Computed values

Task: estimate the r2SCAN+D4 result for chalcopyrite CdSnP2 (I-42d).
Answer: volume of the conventional unit cell 403.8 Å³ and number of atoms in the cell 16

Task: estimate the DFT (r2SCAN) result for CuCd2InSe4 (Cm).
Answer: unit cell volume 426.7 Å³ and number of formula units Z 2

Q: What does hybrid DFT (HSE06) give for orthorhombic ScAgSn (Amm2, #38)?
A: The conventional cell volume (6 atoms) is 125.8 Å³.

Task: estimate the DFT (PBEsol) result for tetragonal GeSc$_2$S$_4$ (I$\bar{4}$m2, #119).
Answer: volume of the conventional unit cell 278.3 Å³ and number of atoms in the cell 14

Q: What does DFT (PBEsol) give for trigonal Ba$_2$CaHf$_3$O$_9$ (P$\bar{3}$m1, #164)?
A: The conventional cell volume is 211.3 Å³ and the number of atoms in the cell is 15.

Task: estimate the DFT (r2SCAN) result for rhombohedral RbYSe$_2$ (R$\bar{3}$m, #166).
Answer: cell volume V (hexagonal axes, Z = 3) 368.6 Å³ and volume per atom 30.72 Å³

Q: What does r2SCAN+rVV10 give for monoclinic LiPbInBr$_4$ (P2$_1$/m, #11)?
A: The volume of the unit cell is 422.1 Å³ and the number of atoms in the cell is 14.

Task: estimate the PET-OMAD-S (machine-learned potential) result for GeSi3 (P3m1).
Answer: cell volume 82.37 Å³ and number of atoms in the cell 4

Task: estimate the DFT (PBEsol) result for Al4Se4TeS (Pmm2).
Answer: conventional cell volume 547.3 Å³ and number of atoms in the cell 20

Task: estimate the DFT (r2SCAN) result for orthorhombic HfTaPdSb$_3$ (I2$_1$2$_1$2$_1$, #24).
Answer: unit cell volume 509.1 Å³, number of formula units Z 4 and volume per atom 21.21 Å³

Task: estimate the PET-OMAD-S (machine-learned potential) result for trigonal Ta$_3$VC$_2$N$_2$ (P3m1, #156).
Answer: volume of the unit cell (Z = 1) 83.35 Å³

Task: estimate the DFT (r2SCAN) result for cubic OsIr$_3$ (Pm$\bar{3}$m, #221).
Answer: cell volume 56.56 Å³, number of formula units Z 1 and volume per atom 14.14 Å³

Task: estimate the DFT (PBEsol) result for MgZn6O7 (C2/m).
Answer: unit-cell volume 271.6 Å³, number of atoms in the cell 28 and volume per atom 9.702 Å³

Task: estimate the DFT (r2SCAN) result for SrAu2GeSe4 (I222).
Answer: unit cell volume 437.9 Å³ and number of atoms in the cell 16

Task: estimate the GFN1-xTB (tight binding) result for monoclinic In$_4$Ga$_3$BN$_8$ (Pm, #6).
Answer: unit cell volume 222.4 Å³ and number of formula units Z 1

Task: estimate the r2SCAN+rVV10 result for SrZr4Te8 (C2/m).
Answer: volume of the unit cell (Z = 2) 888.2 Å³ and volume per atom 34.16 Å³

Q: What does DFT (PBEsol) give for tetragonal BaSrWMoO$_8$ (I$\bar{4}$, #82)?
A: The volume of the conventional unit cell (24 atoms) is 369.8 Å³ and the volume per atom is 15.41 Å³.

Task: estimate the DFT-LDA result for cubic KLi$_2$Sb (Fm$\bar{3}$m, #225).
Answer: cell volume 342.2 Å³ and number of atoms in the cell 16

Task: estimate the DFT (r2SCAN) result for tetragonal SrCuSeF (P4/nmm, #129).
Answer: unit cell volume (8 atoms) 145.4 Å³ and volume per atom 18.18 Å³

Q: What does PET-OMat-S (machine-learned potential) give for tetragonal Zn$_4$NiCuGa$_2$ (P4/mmm, #123)?
A: The unit cell volume (Z = 1) is 116.1 Å³ and the volume per atom is 14.51 Å³.

Q: What does DFT (PBEsol) give for monoclinic LiNbO$_3$ (C2/m, #12)?
A: The cell volume is 473.6 Å³ and the number of atoms in the cell is 40.

Task: estimate the hybrid DFT (HSE06) result for KGaO2 (Pbca).
Answer: unit cell volume (Z = 16) 976.0 Å³

Q: What does PET-OMat-S (machine-learned potential) give for rhombohedral CdAl (R$\bar{3}$m, #166)?
A: The conventional cell volume (hexagonal axes, 6 atoms) is 119.9 Å³ and the volume per atom is 19.98 Å³.

Task: estimate the rev-vdW-DF2 result for orthorhombic SnCdO$_2$ (Aem2, #39).
Answer: conventional cell volume 249.6 Å³ and number of atoms in the cell 16

Q: What does vdW-DF2 give for orthorhombic NaNO$_2$ (Imm2, #44)?
A: The volume of the conventional unit cell (8 atoms) is 108.3 Å³.

Task: estimate the HSE06+D3(BJ) result for monoclinic GaBr (C2/m, #12).
Answer: cell volume V 247.1 Å³ and number of formula units Z 4

Task: estimate the DFT (r2SCAN) result for cubic SrCa$_3$Cl$_8$ (Pm$\bar{3}$m, #221).
Answer: volume of the conventional unit cell 311.3 Å³ and number of formula units Z 1

Task: estimate the DFT (PBEsol) result for cubic LiIn$_5$Se$_8$ (F$\bar{4}$3m, #216).
Answer: unit-cell volume 1435 Å³ and number of atoms in the cell 56

Q: What does hybrid DFT (HSE06) give for hexagonal close-packed Zr?
A: The volume of the conventional unit cell is 46.99 Å³, the number of atoms in the cell is 2 and the volume per atom is 23.50 Å³.

Task: estimate the PBE+D3(BJ) result for monoclinic Sb$_4$S$_3$Se$_3$ (Pm, #6).
Answer: volume of the unit cell 498.4 Å³ and number of formula units Z 2

Q: What does r2SCAN+rVV10 give for orthorhombic CsIn$_2$SbAs (Pmmn, #59)?
A: The volume of the conventional unit cell is 337.9 Å³ and the number of atoms in the cell is 10.

Q: What does DFT (r2SCAN) give for trigonal Li$_2$BaW$_2$O$_8$ (P321, #150)?
A: The unit cell volume (Z = 1) is 225.7 Å³.